DFT results

Nb5Mo intermetallic (space group No. 164) by r2SCAN+SOC => density of states within about 0.2 eV of the Fermi level 1.212 states/eV per atom